(100) V₈AlGe₂ surface (C2/m), 10.8 Å thick film
functional: HSE
work function Φ: 4.03 eV

(110) Ca₃LaIr surface (C2/m), 2 Ca termination above Ir
functional: r²SCAN
work function Φ: 2.53 eV

(100) AgSbTe surface (C2/m)
functional: r2SCAN+rVV10
work function Φ: 4.59 eV

(001) TiCuGe surface (I4/mmm)
functional: r²SCAN
work function Φ: 3.56 eV

(101̄2) Sc₃PtZn₂ surface (P3̄m1)
functional: r²SCAN
work function Φ: 3.86 eV

(100) CsCl-type TmTl surface, Tm termination above Tl
functional: r²SCAN
work function Φ: 3.40 eV

(001) TbAgTe₂ surface (P4̄2₁m), 9.4 Å thick film
functional: GGA-PBEsol
remark: not the ground state
work function Φ: 4.92 eV

(221) DyAlB₄ surface (Cmmm)
functional: r²SCAN
work function Φ: 3.98 eV

(201) ZrTiCo surface (Pnma), spin-unpolarized
functional: r²SCAN
work function Φ: 3.32 eV

Sc4Zn (I4/mmm), (101) surface, 12.7 Å film
functional: GAM
work function Φ: 3.09 eV

TiRuCoAl (F-43m), (110) surface, 8.3 Å film
functional: GGA-PBEsol
work function Φ: 4.58 eV

LaPtPdIn (P-6m2), (11-20) surface, 11.5 Å film
functional: r²SCAN
work function Φ: 3.53 eV